Formula; Space group; Method; Result
orthorhombic dysprosium vanadium oxide (DyVO3); Pnma; r2SCAN+U; "G 95 GPa; Young modulus 246 GPa"
orthorhombic PdSi2P3; Imm2; r2SCAN; "G 55.2 GPa; Young modulus 142 GPa; Poisson's ratio ν 0.28; volumetric mass density 3.86 g/cm³; B 109 GPa; Ranganathan–Ostoja-Starzewski anisotropy index 0.65"
alpha-tin monoxide; -; r2SCAN; "G 25 GPa; Young modulus 62 GPa"
orthorhombic Sc2ZrCo intermetallic; Pnma; PBEsol; "G 31 GPa; Young modulus 83 GPa"
C8H6FNO; P21; r2SCAN+rVV10; "G 4.8 GPa; Young modulus 13.0 GPa; Poisson's ratio ν 0.34; volumetric mass density 1.54 g/cm³; B 12.6 GPa; Ranganathan–Ostoja-Starzewski anisotropy index 0.86"
V8GaC4; C2/m; r2SCAN; "G 88.4 GPa; Young modulus 233 GPa; Poisson's ratio ν 0.32; volumetric mass density 6.03 g/cm³; B 216 GPa; Ranganathan–Ostoja-Starzewski anisotropy index 1.4"
tetragonal Cr3MnAl2 intermetallic; P4mm; r2SCAN; G 84 GPa
tetragonal CaGa3Al4 intermetallic; P4/mmm; r2SCAN; "G 35.3 GPa; Young modulus 89.9 GPa; Poisson's ratio ν 0.27; volumetric mass density 3.80 g/cm³; B 65.5 GPa; Ranganathan–Ostoja-Starzewski anisotropy index 0.23"
tetragonal TiNi15Sn4 intermetallic; P4/mmm; r2SCAN; "G 87.6 GPa; Young modulus 228 GPa; Poisson's ratio ν 0.30; volumetric mass density 9.47 g/cm³; B 192 GPa; Ranganathan–Ostoja-Starzewski anisotropy index 0.54"
orthorhombic calcium gallium telluride (CaGa2Te4); Cccm; r2SCAN+rVV10; "G 17.8 GPa; Young modulus 44.9 GPa; Poisson's ratio ν 0.26; volumetric mass density 5.26 g/cm³; B 30.6 GPa; Ranganathan–Ostoja-Starzewski anisotropy index 1.2"
tetragonal calcium gold zinc germanide (CaAuZn2Ge); I4mm; r2SCAN; "G 31.6 GPa; Young modulus 83.6 GPa; Poisson's ratio ν 0.32; volumetric mass density 7.59 g/cm³; B 77.7 GPa; Ranganathan–Ostoja-Starzewski anisotropy index 0.48"
triclinic gallium vanadate (GaVO4); P-1; r2SCAN; "G 49 GPa; Young modulus 128 GPa"